First-principles data

Q: What does r2SCAN give for tetragonal Ca₂CrNi₃P₄ (P4̄m2)?
A: The cell volume (10 atoms) is 148.7 Å³.

Q: What does r2SCAN+rVV10 give for monoclinic TlAgCdSe₂ (P2/m)?
A: The cell volume (Z = 2) is 264.0 Å³.

Q: What does r2SCAN give for tetragonal RhNi₂Cu₂Al₅ (P4mm)?
A: The cell volume is 125.1 Å³ and the number of formula units Z is 1.

Task: estimate the HSE06 result for HfNbMo3 (R3m).
Answer: cell volume (hexagonal axes) 252.6 Å³, number of atoms in the cell 15 and volume per atom 16.84 Å³